CdPbTeO6 (P312) by DFT-PBEsol (remark: doubtful) → mean electronic relative permittivity 5.171, long-wavelength refractive index (mean over directions) 2.274